Simulation summary

Sr₃MgSi₂O₈ (P3̄m1, no. 164) / r2SCAN meta-GGA / energy above hull: 6 meV/atom / cohesive energy: 6.05 eV/atom / density: 4.40 g/cm³
KScSSe (R3m) / r2SCAN meta-GGA / formation energy: -1.96 eV per atom